First-principles data

According to r2SCAN, GeO2 (space group C2/m) has an average Bader charge of Ge of 2.57 e and an average Bader charge of O of -1.28 e. According to r2SCAN, SrBi2PtO6 (space group R3) has an average Bader charge of Sr of 1.60 e, an average Bader charge of Bi of 1.87 e, an average Bader charge of Pt of 1.59 e and an average Bader charge of O of -1.15 e. At the r2SCAN level, laurionite (Pb(OH)Cl) shows an average Bader charge of Pb of 1.41 e, an average Bader charge of O of -1.23 e, an average Bader charge of H of 0.57 e and an average Bader charge of Cl of -0.74 e. At the r²SCAN+rVV10 level, C26H28Cl2CuN4Se4 (space group P-1) shows an average Bader charge of N of -1.31 e, an average Bader charge of H of 0.07 e, an average Bader charge of Cu of 1.00 e, an average Bader charge of C of 0.11 e, an average Bader charge of Se of 0.19 e and an average Bader charge of Cl of -0.66 e. At the r²SCAN+rVV10 level, RbErBeSe3 (space group Cmcm) shows an average Bader charge of Rb of 0.82 e, an average Bader charge of Er of 1.89 e, an average Bader charge of Be of 1.62 e and an average Bader charge of Se of -1.45 e. At the r2SCAN level, Ba2PtZn3Sn4 (space group P-4m2) shows an average Bader charge of Ba of 1.26 e, an average Bader charge of Pt of -1.16 e, an average Bader charge of Zn of -0.12 e and an average Bader charge of Sn of -0.25 e. According to r²SCAN+rVV10, AgPS4 (space group P-1) has an average Bader charge of Ag of 0.62 e, an average Bader charge of P of 1.69 e and an average Bader charge of S of -0.58 e. According to r2SCAN, L12 DyAl3 has an average Bader charge of Dy of 1.07 e and an average Bader charge of Al of -0.36 e.